DFT results

TlTmSnBr6 (P312) by r²SCAN+rVV10 shifted to the HSE06 gap (remark: 4f levels left out) => optical absorption edge at 1 μm⁻¹ (direct transitions only) 4.00 eV, theoretical blueshift of the absorption onset from the bandgap 0.08 eV, optical absorption edge at 10 μm⁻¹ (direct transitions only) 4.10 eV, coefficient of direct absorption for 589 nm light 0.00 per μm, η_max of an ideal 0.5 μm thick solar cell (direct transitions only) 0.0 %
BaSrS2 (R3m) by r²SCAN+rVV10 shifted to the HSE06 gap => optical absorption edge at 1 μm⁻¹ (direct transitions only) 3.75 eV, theoretical blueshift of the absorption onset from the bandgap 0.43 eV, optical absorption edge at 10 μm⁻¹ (direct transitions only) 4.01 eV, coefficient of direct absorption for 589 nm light 0.00 per μm, η_max of an ideal 0.5 μm thick solar cell (direct transitions only) 0.3 %
Ba3P3N7 (P2/c) by r²SCAN shifted to the HSE06 gap => optical absorption edge at 1 μm⁻¹ (direct transitions only) 4.10 eV, theoretical blueshift of the absorption onset from the bandgap 0.18 eV, optical absorption edge at 10 μm⁻¹ (direct transitions only) 4.90 eV, coefficient of direct absorption for 589 nm light 0.00 per μm, η_max of an ideal 0.5 μm thick solar cell (direct transitions only) 0.0 %
Rb2PbF4 (Pbam) by r²SCAN shifted to the HSE06 gap => optical absorption edge at 1 μm⁻¹ (direct transitions only) 5.67 eV, theoretical blueshift of the absorption onset from the bandgap 0.70 eV, optical absorption edge at 10 μm⁻¹ (direct transitions only) 5.85 eV, coefficient of direct absorption for 589 nm light 0.00 per μm, η_max of an ideal 0.5 μm thick solar cell (direct transitions only) 0.0 %
Zn2PdF6 (P-31m) by r²SCAN shifted to the HSE06 gap => optical absorption edge at 1 μm⁻¹ (direct transitions only) 4.23 eV, theoretical blueshift of the absorption onset from the bandgap 0.09 eV, optical absorption edge at 10 μm⁻¹ (direct transitions only) 4.29 eV, coefficient of direct absorption for 589 nm light 0.00 per μm, η_max of an ideal 0.5 μm thick solar cell (direct transitions only) 0.0 %
NaTmP2O7 (C2) by r²SCAN shifted to the HSE06 gap (remark: 4f levels left out) => optical absorption edge at 1 μm⁻¹ (direct transitions only) 8.09 eV, theoretical blueshift of the absorption onset from the bandgap 0.74 eV, optical absorption edge at 10 μm⁻¹ (direct transitions only) 8.73 eV, coefficient of direct absorption for 589 nm light 0.00 per μm, η_max of an ideal 0.5 μm thick solar cell (direct transitions only) 0.0 %
BaCrTeO6 (C2) by r²SCAN shifted to the HSE06 gap => optical absorption edge at 1 μm⁻¹ (direct transitions only) 2.91 eV, theoretical blueshift of the absorption onset from the bandgap 0.02 eV, optical absorption edge at 10 μm⁻¹ (direct transitions only) 4.36 eV, coefficient of direct absorption for 589 nm light 0.00 per μm, η_max of an ideal 0.5 μm thick solar cell (direct transitions only) 3.9 %
C21H15NO8 (P1) by r²SCAN+rVV10 shifted to the HSE06 gap => optical absorption edge at 1 μm⁻¹ (direct transitions only) 3.71 eV, theoretical blueshift of the absorption onset from the bandgap 0.11 eV, optical absorption edge at 10 μm⁻¹ (direct transitions only) 3.74 eV, coefficient of direct absorption for 589 nm light 0.00 per μm, η_max of an ideal 0.5 μm thick solar cell (direct transitions only) 0.5 %